crystal & symmetry & system & method & remark & result \\
\hline
NiMnSeS & Pmm2, No. 25 & (1+1) SL & LDA & - & density of states within about 0.4 eV of the Fermi level 0.606 states/eV per atom \\
WSnS2Te2 & P1 & - & rVV10 & - & density of states within about 0.4 eV of the Fermi level 0.406 states/eV per atom \\
Zn7Ag2Ca3 & C2/m, No. 12 & neutral calcium vacancy (20-fold site), 36-site supercell & PBEsol & - & density of states within about 0.4 eV of the Fermi level 0.455 states/eV per atom \\
Zr2Ti3C5 & Immm & - & BEEF-vdW & - & density of states within about 0.4 eV of the Fermi level 0.168 states/eV per atom \\
Al2Cu2NiRhHf2 & P-4m2, No. 115 & - & HSE06 & - & density of states within about 0.4 eV of the Fermi level 0.404 states/eV per atom \\
Mo3TiS2Se6 & Cm, No. 8 & - & BEEF-vdW & - & density of states within about 0.4 eV of the Fermi level 0.341 states/eV per atom \\
Ni2Ir8V & P-1, No. 2 & palladium replacing iridium (site 4 of 4), sublattice concentration 1/24 & PBEsol & - & density of states within about 0.4 eV of the Fermi level 0.991 states/eV per atom \\
Ni2Si & Pmmn, No. 59 & neutral silicon-on-nickel antisite defect (13-fold site), 36-site supercell & HSE06 & - & density of states within about 0.4 eV of the Fermi level 0.220 states/eV per atom \\
Al3Sc2SiGe & P-1, No. 2 & P-1 site ordering, fraction of unlike pairs = 100% & PBEsol & - & density of states within about 0.4 eV of the Fermi level 0.305 states/eV per atom; energy relative to the Cm order 0.639 meV/atom \\
VTa5 & P4/mmm, No. 123 & - & rev-vdW-DF2 & - & density of states within about 0.4 eV of the Fermi level 1.412 states/eV per atom \\
VWNb2S8 & Pmm2, No. 25 & neutral sulfur vacancy (site 3 of 4), 24-site supercell & r2SCAN+D3(BJ) & - & density of states within about 0.4 eV of the Fermi level 0.506 states/eV per atom \\
Zn2Cu3Cd3Ba8 & P1, No. 1 & - & r2SCAN+D3(BJ)-ATM & - & density of states within about 0.4 eV of the Fermi level 0.894 states/eV per atom \\
Sn5Ge10C & P3m1, No. 156 & - & PBEsol & - & density of states within about 0.4 eV of the Fermi level 0.175 states/eV per atom \\
ScMn2Al5 & I4/mmm & - & PBEsol+SOC & - & density of states within about 0.4 eV of the Fermi level 0.457 states/eV per atom; largest spin moment on one atom 2.426 μB; largest orbital moment on one atom, in size 0.021 μB \\
Al4ZrGeSe10 & Amm2 & - & AM05 & - & density of states within about 0.4 eV of the Fermi level 0.193 states/eV per atom \\
PtPdFe2Te8 & C2/m, No. 12 & - & r2SCAN & doubtful: the run may have ended in a false, metastable or unconverged electronic or spin state & density of states within about 0.4 eV of the Fermi level 0.538 states/eV per atom; spin polarisation near the Fermi level -28.08 %; largest spin moment on one atom 1.781 μB \\